Simulation summary

- monoclinic Sn₈PdAgNi₄ (C2/m), -1% biaxial strain in the (001) plane: r2SCAN+rVV10 V/N 18.9 A^3/atom